Computed values

Bi$_{2}$O$_{5}$Sr$_{2}$ in P2$_{1}$/m, No. 11 was studied in HSE06, where its volume of the conventional unit cell (Z = 2) equals 345.4 Å³. PtTe in P4$_{2}$/m, No. 84 was studied in r2SCAN+rVV10, where its cell volume (16 atoms) equals 380.6 Å³. Within LDA, 18R-zinc sulphide in R3m, No. 160 is found to have a unit cell volume (hexagonal axes) of 682.4 Å³ and a number of atoms in the cell of 36. Within r2SCAN+SOC, CuLaSTe in P2$_{1}$/c, No. 14 is found to have a unit cell volume of 380.0 Å³, a number of formula units Z of 4 and a volume per atom of 23.75 Å³. GaSi in Fm-3m, No. 225 was studied in PBE, where its volume of the unit cell (8 atoms) equals 146.1 Å³ and its volume per atom equals 18.26 Å³. C$_{4}$Mo$_{3}$N$_{2}$Ti$_{3}$ in P4mm, No. 99 was studied in r2SCAN, where its unit cell volume equals 120.7 Å³ and its number of formula units Z equals 1. AlMg$_{2}$Pt$_{3}$ in P4/mmm, No. 123 was studied in r2SCAN, where its unit-cell volume (Z = 1) equals 90.72 Å³. InP$_{5}$Zn$_{4}$ in P2$_{1}$/m, No. 11 was studied in r2SCAN+rVV10, where its volume of the conventional unit cell (20 atoms) equals 392.8 Å³ and its volume per atom equals 19.64 Å³. Within PBE, CsBC7 in Amm2 is found to have a unit cell volume (Z = 2) of 268.1 Å³. Within r2SCAN, GaO$_{6}$Sc$_{3}$ in R3, No. 146 is found to have a unit-cell volume (hexagonal axes) of 337.3 Å³, a number of formula units Z of 3 and a volume per atom of 11.24 Å³. Within r2SCAN+rVV10, MnSTe in P2/m, No. 10 is found to have a unit cell volume (Z = 2) of 132.2 Å³. Within TM, AlCNSi in P3m1, No. 156 is found to have a unit cell volume of 41.36 Å³ and a number of formula units Z of 1.